| Formula | Symmetry | System | Functional | Remark | Result |
|---|---|---|---|---|---|
| V2Te2O9 | P2_1/c | - | r²SCAN | - | mean Bader charge (V) 2.30 e; mean Bader charge (Te) 2.50 e; mean Bader charge (O) -1.07 e |
| Mg2NiMnO4 | P4/mmm | - | r2SCAN+U | - | net moment 0.0 μB per atom |
| In3Ag3Y2Ca | Amm2 | - | r²SCAN | - | field gradient Vzz (Ca) -0.91 ×10²¹ V/m²; field gradient's asymmetry (Ca) 0.05; quadrupole coupling size (Ca) 0.899 MHz; highest NQR line (Ca) 0.193 MHz; field gradient Vzz (Y) 1.60 ×10²¹ V/m²; field gradient's asymmetry (Y) 0.18 |
| MoWTe3Se | P-6m2 | - | r2SCAN+rVV10 and r2SCAN | signs depend on the cell's orientation | piezoelectric strain coefficient (d22) 1.0 pC/N |
| HgP2 | P43212 | S on P's site, site 8b at 0.02 0.02 0.63 | r2SCAN with HSE06 band edges | - | transition level above valence band (+1/-1) 1.32 eV; transition level below conduction band (+1/-1) 0.49 eV |
| C10H14O4Pt | P-1 | - | HLE17 | - | calculated smallest direct gap 2.814 eV |
| MgY2BaO5 | Immm | - | r²SCAN | - | highest polar longitudinal frequency 851 cm-1 |
| Sn4P3O12 | R3c | - | r²SCAN | - | net spin moment (with spin-orbit coupling) 1.00 μB per formula unit |
| Sc2GeS4 | Pnma | (001) surface, ending in Ge over S and S, from the bulk band edges | HSE | - | surface ionization energy 5.5 eV |
| InYSeS | P-6m2 | - | r2SCAN+rVV10 | - | mean Bader charge (Y) 1.97 e; mean Bader charge (In) 0.67 e; mean Bader charge (Se) -1.28 e; mean Bader charge (S) -1.36 e |
| γ-Na2BeF4 | Pnma | at 300 K | r²SCAN | - | frequency below which heat is carried in 100 nm grains (50%) 73 cm-1; frequency below which heat is carried in 100 nm grains (90%) 177 cm-1 |
| IrCrV2N | P4/mmm | - | r2SCAN+SOC | - | orbital moments (spins along a, V) -0.005 μB; orbital moments (spins along a, Cr) -0.003 μB |
| SnAu2K2S4 | P-1 | holes | HSE06+SOC | - | Seebeck coefficient at 900 K (doping 1e+18 per cm³) 665 μV/K; Seebeck coefficient at 900 K (doping 1e+19 per cm³) 467 μV/K; Seebeck coefficient at 900 K (doping 1e+20 per cm³) 272 μV/K; Seebeck coefficient at 900 K (doping 1e+21 per cm³) 94 μV/K |
| B2SeS | P2/m | - | HSE06+D3 | - | volume 14 Å³ per atom |
| TaSnTiSe6 | P3m1 | - | SCAN+rVV10 | doubtful: it includes the strain energy of another functional's geometry | energy of formation -0.8 eV per atom |
| IrMn4V5 | P4/mmm | - | r²SCAN | - | interband ε2 (3 eV) 22; interband ε2 (5 eV) 11 |
| CoFe4 | C2/m | - | r²SCAN | - | states at the Fermi level per eV per atom of its element (Fe 3d) 0.41; states at the Fermi level per eV per atom of its element (Co 3d) 0.18 |
| Cd4NaAs3 | R-3m | - | r²SCAN | - | elastic constant (C11) 89.8 GPa; elastic constant (C12) 38.3 GPa; elastic constant (C13) 20.2 GPa; elastic constant (C33) 50.3 GPa; elastic constant (C44) 16.2 GPa; elastic constant (C14) -0.5 GPa |
| CuNi2Fe3P6O24 | R3 | - | r2SCAN+U | - | site moments (Cu) -1.08 μB |
| La2BaO4 | Fd-3m | Vac(O) defect | r2SCAN with HSE06 band edges | further charges may be stable | transition level above valence band (+2/+1) 2.66 eV; transition level below conduction band (+2/+1) 2.18 eV; transition level above valence band (+1/0) 4.02 eV; transition level below conduction band (+1/0) 0.82 eV |
| Al3Sc5Y | P6_3/mcm | - | r²SCAN | - | mean Bader basin volume (Y) 18.4 Å³; mean Bader basin volume (Sc) 14.5 Å³; mean Bader basin volume (Al) 36.4 Å³ |
| MnCaLi2Cl6 | R3 | - | r2SCAN+U | - | field gradient Vzz (Ca) 0.34 ×10²¹ V/m²; field gradient's asymmetry (Ca) 0.00; quadrupole coupling size (Ca) 0.336 MHz; highest NQR line (Ca) 0.072 MHz; field gradient Vzz (Mn) 0.187 ×10²¹ V/m²; field gradient's asymmetry (Mn) 0.00 |
| Nb6GdCl18 | R-3 | - | r2SCAN+rVV10 | - | net moment 0.3 μB per atom |
| BiKGeTe3 | P3m1 | - | r2SCAN+rVV10 | - | energy of formation -0.5 eV per atom |
| Cu2BaO4 | I4_1/a | at 600 K | r²SCAN | - | median free path (heat carriers) 22 nm; median speed (heat carriers) 2.6 km/s; median lifetime (heat carriers) 7.7 ps |
| Au9Ti | C2/m | - | HSE | - | calculated band gap 0.0 eV |
| La2CuAg | Pmn21 | - | r²SCAN | - | volume 27 Å³ per atom |
| In2PdMg4 | Cmmm | - | r²SCAN | - | reflectance (450 nm) 65 %; reflectance (550 nm) 65 %; reflectance (633 nm) 65 %; reflectance (650 nm) 65 % |
| AcCsF4 | P4/mmm | +1% uniaxial strain along [001] | r²SCAN | - | energy relative to the unstrained cell 0.432 meV/atom; uniaxial stress, positive in tension 0.656 GPa |
| BiIn5Mg4 | Pmmm | - | r²SCAN | - | interband ε2 (0.5 eV) 184; interband ε2 (0.75 eV) 104; interband ε2 (1 eV) 64; interband ε2 (1.25 eV) 45; interband ε2 (1.5 eV) 34; interband ε2 (2 eV) 21 |
| FeSi2C6P6 | P-31m | - | rVV10 | - | bulk modulus 32 GPa |
| HfBa2O4 | I4/mmm | Vac(Ba) defect | r2SCAN with HSE06 band edges | - | zero phonon line (electron capture at charge -1) 3.79 eV; relaxation energy (electron capture at charge -1) 1.22 eV; mean phonon energy (electron capture at charge -1) 44 meV; lower bound on the Huang Rhys factor (electron capture at charge -1) 27.7; classical barrier to nonradiative capture (electron capture at charge -1) 1.35 eV; emission peak if radiative (electron capture at charge -1) 2.57 eV |